DFT results

## CuIrF6 [P-1], at 300 K
DFT-r2SCAN results
phonon thermal conductivity (κ_ph): 5.3 W/m-K
k_L (no isotope scattering): 5.3 W/m-K
lattice thermal conductivity of a polycrystal with 100 nm grains: 4.1 W/m-K
lattice thermal diffusivity: 1.9 mm²/s
isochoric heat capacity Cv: 2.82 MJ/(m³ K)
anharmonic linewidth/frequency (heat-capacity-weighted, %): 3.1